First-principles data

Within DFT-r2SCAN, ordered Hg₀.₅Zn₀.₅S (Pna2₁) is found to have a rms displacement at 298 K (S, a) of 0.111 Å, a rms displacement at 298 K (S, b) of 0.109 Å and a rms displacement at 298 K (S, c) of 0.111 Å.